| compound | symmetry | method | result |
|---|---|---|---|
| orthorhombic MnIrGe | Pnma, #62 | PBE | unit cell volume (Z = 4) 180.8 Å³; volume per atom 15.07 Å³ |
| orthorhombic BaGa2Te2S2 | Cccm, #66 | r2SCAN+rVV10 | unit cell volume 864.9 Å³; number of atoms in the cell 28 |
| Mg2LuSbO6 | C2/m | MACE-MPA-0 (machine-learned potential) | unit cell volume 239.9 Å³; number of formula units Z 2 |
| Ag5Pb2O6 | P-31m | PBEsol | unit cell volume (13 atoms) 194.7 Å³; volume per atom 14.98 Å³ |
| tetragonal AgIF4 | I4/mcm, #140 | r2SCAN+D4 | unit cell volume (Z = 4) 391.9 Å³ |
| cubic Gd3MgO | Pm-3m, #221 | r²SCAN | unit cell volume 116.9 Å³; number of atoms in the cell 5 |
| trigonal Mg2NF | P-3m1, #164 | PBE | unit cell volume 48.01 Å³; number of formula units Z 1 |
| Sr2CuSn3 | Cm | PBEsol | unit cell volume (12 atoms) 320.2 Å³ |